Calculated properties

CdSnP2S6 (P-31c) by r2SCAN => volume of the unit cell 489.8 Å³, number of atoms in the cell 20
ScGaN2 (R-3m) by r2SCAN => volume of the unit cell (hexagonal axes, 24 atoms) 249.1 Å³
LaLuAl2O6 (R3) by r2SCAN => volume of the unit cell (hexagonal axes) 315.9 Å³, number of atoms in the cell 30
Zn3HgS2Se2 (C2) by MACE-MPA-0 (machine-learned potential) => volume of the unit cell 375.3 Å³, number of formula units Z 2
Li2Y2Ge3 (Cmcm) by r2SCAN => volume of the unit cell 535.1 Å³, number of formula units Z 4
HfGeTe3Se (P2_1/m) by r2SCAN => volume of the unit cell 377.2 Å³, number of formula units Z 2
Rb2PoCl6 (Fm-3m) by PBEsol => volume of the unit cell (36 atoms) 1095 Å³
CsErZnTe3 (Cmcm) by vdW-DF3-opt2 => volume of the unit cell (24 atoms) 833.5 Å³
MgFe6Ga6 (P6/mmm) by MACE-MPA-0 (machine-learned potential) => volume of the unit cell 182.9 Å³, number of formula units Z 1
CaTi2Ir3 (P4/mmm) by PBEsol => volume of the unit cell 97.07 Å³, number of formula units Z 1
silver chloride (P6_3mc) by PET-MAD-S 1.6+D3(BJ) (machine-learned potential) => volume of the unit cell (4 atoms) 105.4 Å³, volume per atom 26.34 Å³
MgCd2Zn3O6 (C2) by SevenNet-0 (machine-learned potential) => volume of the unit cell (24 atoms) 331.6 Å³
Bi4Cu8O4S7 (I-4m2) by r²SCAN+rVV10 => volume of the unit cell (46 atoms) 729.1 Å³
BaMgPd (P4/nmm) by r2SCAN => volume of the unit cell 171.0 Å³, number of atoms in the cell 6
BaHgO2 (R-3m) by r2SCAN => volume of the unit cell (hexagonal axes) 286.0 Å³, number of atoms in the cell 12
LaTcO2N (Pmc21) by r2SCAN => volume of the unit cell (20 atoms) 251.2 Å³
Ba3GeO5 (I4/mcm) by r2SCAN => volume of the unit cell 623.2 Å³, number of formula units Z 4
Cu2Au2TiO4 (P2/m) by r²SCAN+U => volume of the unit cell 225.5 Å³, number of formula units Z 2, volume per atom 12.53 Å³
NaCaCrF6 (P6_322) by r²SCAN+U => volume of the unit cell 243.4 Å³, number of formula units Z 2
Cs3NiO3 (P2_1/c) by r²SCAN+U => volume of the unit cell 656.3 Å³, number of atoms in the cell 28, volume per atom 23.44 Å³
lead metastannate (P4mm) by PBE => volume of the unit cell (Z = 1) 71.42 Å³
K6NbVSe8 (R3) by PBE => volume of the unit cell (hexagonal axes, 48 atoms) 1600 Å³, volume per atom 33.34 Å³
CdIrF6 (R-3) by HISS => volume of the unit cell (hexagonal axes, 24 atoms) 366.2 Å³
Y5Ru2O12 (C2/m) by r2SCAN => volume of the unit cell 497.4 Å³, number of atoms in the cell 38
LiZr3 (Cmcm) by HSE06 => volume of the unit cell 352.2 Å³, number of formula units Z 4, volume per atom 22.01 Å³
Co5Pd (P-3m1) by r2SCAN => volume of the unit cell 69.89 Å³, number of atoms in the cell 6
CuGePTe (R3m) by r2SCAN => volume of the unit cell (hexagonal axes, 12 atoms) 277.3 Å³
Pb2CdSSe2 (C2) by HSE06 => volume of the unit cell 315.1 Å³, number of atoms in the cell 12
RuIrNi2Al4 (Pmm2) by PBEsol => volume of the unit cell 100.6 Å³, number of formula units Z 1
BiIn3Te2 (P3m1) by r²SCAN+rVV10 => volume of the unit cell (6 atoms) 219.3 Å³
ZnCd2SSe2 (P3m1) by LDA => volume of the unit cell (Z = 1) 117.4 Å³, volume per atom 19.56 Å³
PaRuIn (C2/m) by r2SCAN => volume of the unit cell 264.7 Å³, number of formula units Z 4